DFT results

According to DFT (r2SCAN), chalcopyrite CuInS2 (under biaxial strain of -3% in the (100) plane) has a minimum optical phonon frequency ω_min at the Γ point (imaginary modes negative) of 67.26 1/cm. At the Stillinger-Weber (force field) level, cinnabar-type CdTe (P3121) (under uniaxial strain of +0.5% in the [1-100] direction) shows a minimum optical phonon frequency ω_min at the Γ point (imaginary modes negative) of 15.74 1/cm. At the DFT (PBEsol) level, Co3Ag2Sn (C2/m) shows a minimum optical phonon frequency ω_min at the Γ point (imaginary modes negative) of 72.02 1/cm. At the DFT (r2SCAN) level, Mg2Zn2S3Te (Amm2) (under 3 GPa pressure) shows a minimum optical phonon frequency ω_min at the Γ point (imaginary modes negative) of 48.09 1/cm. At the SevenNet-l3i5 (machine-learned potential) level, MgLaPd2Ge2 (P-3m1) shows a minimum optical phonon frequency ω_min at the Γ point (imaginary modes negative) of 69.77 1/cm. At the DFT (PBEsol) level, Mg4IrCu2 (R-3m) shows a minimum optical phonon frequency ω_min at the Γ point (imaginary modes negative) of 100.0 1/cm. According to rVV10, LaH2I (R-3m) (under +4.5% shear between [11-20] and [1-100]) has a minimum optical phonon frequency ω_min at the Γ point (imaginary modes negative) of 35.53 1/cm. According to DFT (PBEsol), BaLuO2Cl (P4mm) has a minimum optical phonon frequency ω_min at the Γ point (imaginary modes negative) of 106.9 1/cm, a mean clamped-ion dielectric constant of 3.540, an orientation-averaged phonon thermal conductivity at room temperature of 8.015 W/(m·K), a lattice contribution to the thermal conductivity normal to the c axis at room temperature of 10.51 W/(m·K), a lattice thermal conductivity parallel to c (300 K) of 3.021 W/(m·K) and an orientation-averaged phonon thermal conductivity at room temperature for isotopically pure material of 8.040 W/(m·K). At the DFT (PBEsol) level, CsYSe2 (R-3m) (on the lattice of CsLaSe2) shows a minimum optical phonon frequency ω_min at the Γ point (imaginary modes negative) of 47.03 1/cm, a mean clamped-ion dielectric constant of 5.493, a zero-frequency electronic refractive index (directional average) of 2.344 and a birefringence n_∥ − n_⊥ relative to the optic axis of -0.257. According to DFT (PBEsol), Ga5Al2As4Sb3 (R3m) (under biaxial strain of -1% in the (10-10) plane) has a minimum optical phonon frequency ω_min at the Γ point (imaginary modes negative) of 29.20 1/cm.